{"compound": "Lu3Os4Si13", "space_group": "Pm-3n, No. 223", "method": "DFT-r2SCAN", "electrons per atom (filled shells, Lu 5d)": 2.2, "band centre from the Fermi level (filled shells, Lu 5d) [eV]": -3.36, "electrons per atom (filled shells, Lu 4f)": 14, "band centre from the Fermi level (filled shells, Lu 4f) [eV]": -4.86, "electrons per atom (filled shells, Os 5d)": 7.3, "band centre from the Fermi level (filled shells, Os 5d) [eV]": -3.26}
{"compound": "Tl2Cu2NpS4", "space_group": "C2/m, No. 12", "method": "DFT-r2SCAN", "electrons per atom (filled shells, Np 5f)": 4.0, "band centre from the valence band top (filled shells, Np 5f) [eV]": -1.16, "electrons per atom (filled shells, S 3p)": 4.6, "band centre from the valence band top (filled shells, S 3p) [eV]": -3.32}
{"compound": "Cs4AgIBr2", "space_group": "P2/m", "method": "r2SCAN+rVV10", "electrons per atom (filled shells, Br 4p)": 5.8, "band centre from the valence band top (filled shells, Br 4p) [eV]": -2.74}
{"compound": "NaPbAlF6", "space_group": "P-31c, No. 163", "method": "DFT-r2SCAN", "electrons per atom (filled shells, Pb 6s)": 1.9, "band centre from the valence band top (filled shells, Pb 6s) [eV]": -4.08, "electrons per atom (filled shells, Pb 6p)": 0.6, "band centre from the valence band top (filled shells, Pb 6p) [eV]": -3.35, "electrons per atom (filled shells, Al 3p)": 0.5, "band centre from the valence band top (filled shells, Al 3p) [eV]": -3.79}
{"compound": "YCu6Ga6", "space_group": "Immm", "method": "DFT-r2SCAN", "electrons per atom (filled shells, Ga 4p)": 2.4, "band centre from the Fermi level (filled shells, Ga 4p) [eV]": -3.89}
{"compound": "SrVO2(SeO3)F", "space_group": "Pbca, No. 61", "method": "DFT-r2SCAN", "electrons per atom (filled shells, F 2p)": 5.7, "band centre from the valence band top (filled shells, F 2p) [eV]": -3.07}
{"compound": "NaSrPS4", "space_group": "P21/m", "method": "r2SCAN+rVV10", "electrons per atom (filled shells, P 3p)": 2.8, "electrons per atom (filled shells, S 3p)": 4.8, "band centre from the valence band top (filled shells, S 3p) [eV]": -2.00}
{"compound": "CuNbS2", "space_group": "P6_3/mmc, No. 194", "method": "DFT-r2SCAN", "electrons per atom (filled shells, Cu 3d)": 9.7, "band centre from the valence band top (filled shells, Cu 3d) [eV]": -2.71, "electrons per atom (filled shells, Nb 4d)": 4.2, "band centre from the valence band top (filled shells, Nb 4d) [eV]": -3.17, "electrons per atom (filled shells, S 3p)": 4.5, "band centre from the valence band top (filled shells, S 3p) [eV]": -4.49}
{"compound": "K2MnV4O12", "space_group": "P2_1/c, No. 14", "method": "r2SCAN+U", "electrons per atom (filled shells, O 2p)": 4.8, "band centre from the valence band top (filled shells, O 2p) [eV]": -3.61}
{"compound": "Hf6NiGa2", "space_group": "P-62m, No. 189", "method": "DFT-r2SCAN", "electrons per atom (filled shells, Ga 4p)": 2.5, "band centre from the Fermi level (filled shells, Ga 4p) [eV]": -2.33}
{"compound": "CaCo4Sn2Ge4", "space_group": "I-42m, No. 121", "method": "DFT-r2SCAN", "electrons per atom (filled shells, Ge 4s)": 1.5, "band centre from the Fermi level (filled shells, Ge 4s) [eV]": -9.02, "electrons per atom (filled shells, Ge 4p)": 2.9, "band centre from the Fermi level (filled shells, Ge 4p) [eV]": -3.72}
{"compound": "Sc5MgZr2", "space_group": "P-1, No. 2", "method": "DFT-r2SCAN", "electrons per atom (filled shells, Sc 3d)": 1.9, "band centre from the Fermi level (filled shells, Sc 3d) [eV]": -0.87, "electrons per atom (filled shells, Zr 4d)": 3.4, "band centre from the Fermi level (filled shells, Zr 4d) [eV]": -1.00}
{"compound": "Ba2Sr3Si7", "space_group": "P-62m, No. 189", "method": "DFT-r2SCAN", "electrons per atom (filled shells, Ba 5p)": 6.0, "band centre from the Fermi level (filled shells, Ba 5p) [eV]": -13.82, "electrons per atom (filled shells, Si 3p)": 3.4, "band centre from the Fermi level (filled shells, Si 3p) [eV]": -2.81}
{"compound": "TaPt3Cu", "space_group": "C2/c, No. 15", "method": "DFT-r2SCAN", "electrons per atom (filled shells, Ta 5d)": 3.9, "band centre from the Fermi level (filled shells, Ta 5d) [eV]": -3.52, "electrons per atom (filled shells, Pt 5d)": 8.9, "band centre from the Fermi level (filled shells, Pt 5d) [eV]": -3.78, "electrons per atom (filled shells, Cu 3d)": 9.7, "band centre from the Fermi level (filled shells, Cu 3d) [eV]": -2.81}
{"compound": "KTl2OsBr8", "space_group": "P2/m, No. 10", "method": "r2SCAN+rVV10", "electrons per atom (filled shells, K 3p)": 6.0, "band centre from the valence band top (filled shells, K 3p) [eV]": -13.20, "electrons per atom (filled shells, Tl 6s)": 1.8, "band centre from the valence band top (filled shells, Tl 6s) [eV]": -4.07, "electrons per atom (filled shells, Tl 6p)": 1.0, "electrons per atom (filled shells, Os 5d)": 6.2}
{"compound": "LiSr4Tl3", "space_group": "R-3m", "method": "DFT-r2SCAN", "electrons per atom (filled shells, Tl 6s)": 1.7, "band centre from the Fermi level (filled shells, Tl 6s) [eV]": -6.44, "electrons per atom (filled shells, Tl 6p)": 2.9, "band centre from the Fermi level (filled shells, Tl 6p) [eV]": -1.10}
{"compound": "Sc6Ni5Al", "space_group": "Cmmm, No. 65", "method": "DFT-r2SCAN", "electrons per atom (filled shells, Sc 3d)": 1.9, "band centre from the Fermi level (filled shells, Sc 3d) [eV]": -2.06, "electrons per atom (filled shells, Ni 3d)": 8.9, "band centre from the Fermi level (filled shells, Ni 3d) [eV]": -2.03, "electrons per atom (filled shells, Al 3p)": 2.7, "band centre from the Fermi level (filled shells, Al 3p) [eV]": -2.47}
{"compound": "FeAsP", "space_group": "Pmn21", "method": "DFT-r2SCAN", "electrons per atom (filled shells, Fe 3d)": 7.0, "band centre from the valence band top (filled shells, Fe 3d) [eV]": -1.64, "electrons per atom (filled shells, As 4s)": 1.7, "band centre from the valence band top (filled shells, As 4s) [eV]": -10.96, "electrons per atom (filled shells, As 4p)": 3.4, "band centre from the valence band top (filled shells, As 4p) [eV]": -3.76}
{"compound": "Na3UI2Br6", "space_group": "C2/m, No. 12", "method": "r2SCAN+U", "electrons per atom (filled shells, U 6d)": 2.5, "electrons per atom (filled shells, U 5f)": 2.7, "band centre from the valence band top (filled shells, U 5f) [eV]": -1.84, "electrons per atom (filled shells, I 5p)": 5.7, "band centre from the valence band top (filled shells, I 5p) [eV]": -0.32, "electrons per atom (filled shells, Br 4p)": 5.2}
{"compound": "Fr3Br2Cl", "space_group": "P-3m1, No. 164", "method": "r2SCAN+rVV10", "electrons per atom (filled shells, Br 4p)": 5.8, "band centre from the valence band top (filled shells, Br 4p) [eV]": -0.23, "electrons per atom (filled shells, Cl 3p)": 5.8, "band centre from the valence band top (filled shells, Cl 3p) [eV]": -0.66}
{"compound": "Hf4NbC4", "space_group": "I4/m, No. 87", "method": "DFT-r2SCAN", "electrons per atom (filled shells, Hf 5d)": 2.8, "electrons per atom (filled shells, Nb 4d)": 3.9, "band centre from the Fermi level (filled shells, Nb 4d) [eV]": -2.75, "electrons per atom (filled shells, C 2p)": 3.3, "band centre from the Fermi level (filled shells, C 2p) [eV]": -3.37}
{"compound": "C12H14O10", "space_group": "P-1, No. 2", "method": "r2SCAN+rVV10", "electrons per atom (filled shells, C 2p)": 2.5, "band centre from the valence band top (filled shells, C 2p) [eV]": -4.71, "electrons per atom (filled shells, H 1s)": 0.6, "band centre from the valence band top (filled shells, H 1s) [eV]": -5.98, "electrons per atom (filled shells, O 2p)": 4.7, "band centre from the valence band top (filled shells, O 2p) [eV]": -3.48}
{"compound": "Ba6Pd3Ag", "space_group": "P2_1/m, No. 11", "method": "DFT-r2SCAN", "electrons per atom (filled shells, Ba 5p)": 6.0, "band centre from the Fermi level (filled shells, Ba 5p) [eV]": -14.29, "electrons per atom (filled shells, Pd 4d)": 9.7, "band centre from the Fermi level (filled shells, Pd 4d) [eV]": -2.87, "electrons per atom (filled shells, Ag 4d)": 9.9, "band centre from the Fermi level (filled shells, Ag 4d) [eV]": -4.86}
{"compound": "Cs2InAcBr6", "space_group": "P2_1/c, No. 14", "method": "r2SCAN+rVV10", "electrons per atom (filled shells, Cs 5p)": 6.0, "band centre from the valence band top (filled shells, Cs 5p) [eV]": -7.70, "electrons per atom (filled shells, In 5s)": 1.9, "band centre from the valence band top (filled shells, In 5s) [eV]": -2.24, "electrons per atom (filled shells, In 5p)": 0.9, "electrons per atom (filled shells, Ac 6d)": 1.7}
{"compound": "Y2MgPd3Ge4", "space_group": "P-4m2, No. 115", "method": "DFT-r2SCAN", "electrons per atom (filled shells, Ge 4p)": 3.1, "band centre from the Fermi level (filled shells, Ge 4p) [eV]": -3.10}
{"compound": "CaPd2P", "space_group": "Pnma, No. 62", "method": "DFT-r2SCAN", "electrons per atom (filled shells, Pd 4d)": 9.4, "band centre from the Fermi level (filled shells, Pd 4d) [eV]": -3.34, "electrons per atom (filled shells, P 3p)": 4.0, "band centre from the Fermi level (filled shells, P 3p) [eV]": -4.17}
{"compound": "TbPdSb2", "space_group": "P4/nmm, No. 129", "method": "DFT-r2SCAN", "electrons per atom (filled shells, Tb 5d)": 2.2, "band centre from the Fermi level (filled shells, Tb 5d) [eV]": -2.73, "electrons per atom (filled shells, Pd 4d)": 9.4, "band centre from the Fermi level (filled shells, Pd 4d) [eV]": -3.31, "electrons per atom (filled shells, Sb 5s)": 1.6, "band centre from the Fermi level (filled shells, Sb 5s) [eV]": -9.59}
{"compound": "Zn2In2O5", "space_group": "R3m, No. 160", "method": "DFT-r2SCAN", "electrons per atom (filled shells, O 2p)": 5.1, "band centre from the valence band top (filled shells, O 2p) [eV]": -2.29}
{"compound": "Ca2ScPt4Si3", "space_group": "P-4m2", "method": "DFT-r2SCAN", "electrons per atom (filled shells, Sc 3d)": 1.9, "band centre from the Fermi level (filled shells, Sc 3d) [eV]": -2.77, "electrons per atom (filled shells, Pt 5d)": 9.1, "band centre from the Fermi level (filled shells, Pt 5d) [eV]": -4.16, "electrons per atom (filled shells, Si 3p)": 3.2, "band centre from the Fermi level (filled shells, Si 3p) [eV]": -3.85}
{"compound": "Rh2Be7", "space_group": "Cmcm", "method": "DFT-r2SCAN", "electrons per atom (filled shells, Rh 4d)": 8.2, "band centre from the Fermi level (filled shells, Rh 4d) [eV]": -3.18}
{"compound": "Ru2AlSi", "space_group": "P4/mmm, No. 123", "method": "DFT-r2SCAN", "electrons per atom (filled shells, Ru 4d)": 7.6, "band centre from the Fermi level (filled shells, Ru 4d) [eV]": -2.56, "electrons per atom (filled shells, Al 3p)": 2.0, "band centre from the Fermi level (filled shells, Al 3p) [eV]": -4.29, "electrons per atom (filled shells, Si 3p)": 2.6, "band centre from the Fermi level (filled shells, Si 3p) [eV]": -4.67}
{"compound": "V2Cr3Ge", "space_group": "P6_3/mmc, No. 194", "method": "DFT-r2SCAN", "electrons per atom (filled shells, Ge 4p)": 3.1, "band centre from the Fermi level (filled shells, Ge 4p) [eV]": -4.20}